Crystal	Space group	System	Theory	Remark	Result
GaAg3Sc4	P4/mmm	(112) surface plane	DFT (r2SCAN)	-	WF 3.8 eV
VTaO4	P21/c	(10-1) surface plane, terminated by 2 O, with TaV beneath	r2SCAN+U	-	surface energy σ 1.3 J/m²
phenacite-type Ge3N4	-	Ge-site As, equilibrated with the crystal's decomposition phases	r2SCAN with HSE06 band edges	-	formation energy (EF = Eg/2) 1.85 eV
PtZnSr2O6	P21/c	-	hybrid DFT (HSE06)	-	max. abs. magnetic moment per Pt atom (within atomic spheres) 0.66 μ_B; max. abs. magnetic moment per O atom (within atomic spheres) 0.18 μ_B
ScRhInAl4	P4/mmm	-	MS0	-	volume 18 A^3/atom
GaMoIr2	P4/mmm	-	DFT (r2SCAN)	-	CIE L* 83; a* value -2; yellowness (b*) 7; chroma (C*ab) 7
Zn4SSe3	P-4m2	Zn-site Cu (next to 4 Se), sublattice concentration 1/16	DFT-LDA	doubtful	cell spin magnetic moment 0.334 μ_B; largest local spin magnetic moment μ_spin 0.102 μ_B
Y8NiCu2	C2/m	-	DFT (r2SCAN)	-	⟨V_Bader⟩(Y) 21.9 Å^3; ⟨V_Bader⟩(Ni) 38.4 Å^3; ⟨V_Bader⟩(Cu) 35.1 Å^3
Mo2ZrSi6	C222	-	DFT (PBEsol)	-	lowest optical-branch frequency at the BZ center (negative for an imaginary mode) 148.8 1/cm
B2 MgLa	Pm-3m	-	DFT (r2SCAN)	-	D_calc 4.30 g cm⁻³; energy above the convex hull of competing phases -6 meV/atom; energy of cohesion 2.95 eV/atom
orthorhombic Cu2SnTe3 (121)/rhombohedral CaCO3 (10-11) interface	-	-	r2SCAN+rVV10	-	minimum interfacial distance 2.14 angstrom; interface dipole 1.58 eV
ReTeS	F-43m	electrons	HSE06 with spin–orbit coupling	-	thermoelectric power at 300 K and a carrier density of 1e+18 cm⁻³ -485 μV/K; thermoelectric power at 300 K and a carrier density of 1e+19 cm⁻³ -289 μV/K; thermoelectric power at 300 K and a carrier density of 1e+20 cm⁻³ -118 μV/K; thermoelectric power at 300 K and a carrier density of 1e+21 cm⁻³ -49 μV/K
PmCs3Sb2O6	P-3m1	-	r2SCAN shifted to the HSE06 gap	-	static refractive index n(0) 1.88; ε∞ 3.55; 589 nm refractive index 1.94; optical anisotropy Δn in the long-wavelength limit 0.070; birefringence at a wavelength of 589 nm 0.084; Abbe no. 22
Au9Ag2La3	Immm	-	DFT (r2SCAN)	-	density of states at the Fermi level 0.42 per eV per atom
Sr3P6O6N8	P-3	self-trapped hole (STH)	DFT (r2SCAN)	-	polaron binding energy 0.29 eV; level energy relative to the VBM (E − E_VBM) 1.45 eV; lattice deformation energy 1.16 eV
monoclinic HfO2	-	Ti in an interstitial position	hybrid DFT (HSE06)	-	no-phonon line energy for hole trapping by the defect in charge state +2 3.16 eV; reorganisation energy λ for hole capture by a centre of charge +2 0.97 eV; average phonon energy ⟨ħω⟩ for hole trapping at a defect of charge +2 63 meV; Huang–Rhys factor (lower bound) for hole capture in the +2 charge state 15.3; classical barrier height Eb for nonradiative h⁺ capture at q = +2 1.24 eV; vertical emission energy for radiative hole capture by the +2 state 2.19 eV
In2Mg3O6	R3m	-	r2SCAN+D3(BJ)-ATM	-	volume 13 A^3/atom
AgCuHgF6	P42nm	-	DFT (r2SCAN)	-	magnetization 0.18 T
cubic CdS (111)A/InSe (0001) [P63/mmc] interface	-	-	r2SCAN+rVV10	-	work of separation per unit area 0.37 J/m²; minimum interfacial distance 3.06 angstrom; interface dipole 0.42 eV
Al3RhY10	P63/mmc	-	DFT (r2SCAN)	-	minimum Y–Rh interatomic distance 2.79 angstrom; minimum Y–Al interatomic distance 3.05 angstrom
InSbTe3	R3m	-	r2SCAN+rVV10	-	G-modulus 11 GPa; Young's modulus E 29 GPa
Au4Tl2Si	C2/m	-	Meep, on r2SCAN	-	WGP extinction ratio at 193 nm 10.5 dB; wire-grid transmittance T at λ = 193 nm 23 %
Al2V2O7	C2/c	-	r2SCAN+U	-	aluminum electric field gradient (Vzz) -1.09 ×10²¹ V/m²; aluminum electric field gradient (EFG) asymmetry parameter 0.71; unsigned quadrupole coupling constant (QCC) of Al 3.86 MHz; max. NQR freq. (Al) 1.07 MHz; vanadium electric field gradient (Vzz) 5.44 ×10²¹ V/m²; vanadium electric field gradient (EFG) asymmetry parameter 0.59
TiCa3O5	Immm	without spin polarization	DFT (r2SCAN)	-	E_form -3.2 eV/atom
NiPt2Fe	P4/mmm	[100] axis strained uniaxially by +1%	DFT (PBEsol)	-	volume 13 A^3/atom
Al4PtRh2	R-3m	-	MS2	-	density of states within about 0.4 eV of the Fermi energy 0.285 states/eV per atom
Sn3Se4	C2/m	(100) surface plane, Sn-terminated, with 2 Se beneath and, on the other side, terminated by 2 Se, with Sn beneath	r2SCAN+rVV10	-	surface energy averaged over both terminations 0.25 J/m²; azimuthally averaged mean surface stress (tensile > 0) 0.8 N/m
Cu2ZnSiS4	Pc	-2% uniaxial strain along [100]	DFT (PBEsol)	-	lowest optical-branch frequency at the BZ center (negative for an imaginary mode) 65.67 1/cm; mean high-frequency relative permittivity 7.767; long-wavelength index of refraction (isotropic average) 2.787
D8m W5Si3 (100)/cubic PbSe (100) interface	-	-	r2SCAN+rVV10	-	minimum interfacial distance 2.51 angstrom
FeMnTiHf	P4mm	-	r2SCAN with spin–orbit coupling	-	magnetocrystalline anisotropy constant 11.8 MJ/m³; anisotropy energy E_ani 2.3 meV per magnetic atom; μ₀H_K 58 T; dimensionless magnetic hardness (κ) 7.47; BH_max limit 53 kJ/m³; μ₀M_spin 0.52 T
TiGeO4	I-4m2	-	DFT-LDA	-	calculated minimum direct energy gap 2.584 eV
AuAgTi	P4/nmm	-	DFT (r2SCAN)	-	minimum Ti–Au interatomic distance 2.73 angstrom; Ag–Ag nearest-neighbor distance 2.80 angstrom